DFT results

- Zn3SSeTe in Cm: HISS+SOC average electron effective mass 0.16 m_0
- La5Nb2O12 in C2/m: DFT (r2SCAN) average electron effective mass 15.00 m_0
- Cd6SSe2Te3 in Pm: DFT (LDA) (remark: doubtful: the gap is so narrow that the bands may be inverted) average electron effective mass 0.04 m_0
- Na6H5Cl in C2/m: DFT (r2SCAN) average electron effective mass 0.73 m_0
- M-diniobium pentoxide: DFT-PBEsol average electron effective mass 0.49 m_0 [measured: Nb2O5 (α): electron mass = 4 m_e (oxygen-deficient, n-type, Seebeck effect)]
- C12H16NiO2S8 in P-1, at 4 GPa: DFT (r2SCAN) average electron effective mass 1.59 m_0
- SrMg7O8 in P3m1: r2SCAN+D3(BJ) average electron effective mass 0.37 m_0
- BaCd(SeO4)2 in R-3: DFT (r2SCAN) average electron effective mass 0.49 m_0
- C6H4N2O6 in P2_1/c: r2SCAN+rVV10 average electron effective mass 13.00 m_0
- Pb2CdBeSe4 in P3m1: DFT-PBEsol average electron effective mass 0.69 m_0
- CsTlIn2ICl3 in Pm: DFT (LDA) average electron effective mass 0.51 m_0
- BaAg2Hg2O4 in P4/nbm: DFT (r2SCAN) average electron effective mass 0.34 m_0
- Ba2AlSbO6 in Fm-3m: hybrid DFT (HSE06) average electron effective mass 0.28 m_0
- TlIn3Br8 in C2/m: r2SCAN+rVV10 average electron effective mass 0.96 m_0
- Mg4Sn3GeSb8 in P1: TPSS average electron effective mass 0.07 m_0
- Cd2MnICl5 in Cm: r2SCAN+rVV10 average electron effective mass 0.48 m_0
- CdSrSc4O8 in P-31m: DFT-PBEsol average electron effective mass 0.50 m_0
- Ca3GaAs3 in Cmce: r2SCAN+rVV10 average electron effective mass 0.48 m_0
- ordered WTe0.5Se1.5 in P-6m2: r2SCAN+rVV10 average electron effective mass 0.50 m_0
- magnesium metaniobate (MgNb2O6) in C2/m: HSE12s+SOC (remark: doubtful) average electron effective mass 1.53 m_0
- BaCF in C2/m: WC average electron effective mass 0.90 m_0
- ScBi2S4Br in C2/m: BEEF-vdW average electron effective mass 0.35 m_0
- Cs2MgSn in Cmcm: BEEF-vdW average electron effective mass 0.14 m_0
- LaGa2AlS6 in C2/c: DFT (r2SCAN) average electron effective mass 0.98 m_0
- LaBi3Cr4O12 in Pm: r2SCAN+U average electron effective mass 1.20 m_0
- LaSe2F in Cm: DFT (r2SCAN) average electron effective mass 0.41 m_0
- Ti3Pd4Sb4 in I-42m: DFT (r2SCAN) average electron effective mass 1.60 m_0
- Ga2TaSbO8 in Cmmm: DFT (r2SCAN) average electron effective mass 0.63 m_0
- BaMgS2 in Cmcm: r2SCAN+rVV10 average electron effective mass 0.49 m_0
- Fr3VCl6·4H2O in Immm: r2SCAN+U average electron effective mass 22.00 m_0
- Co4P4SeS3 in R3: optPBE-vdW average electron effective mass 4.32 m_0
- barium aluminum oxide (BaAl2O4) in P6_322: hybrid DFT (HSE06) average electron effective mass 0.44 m_0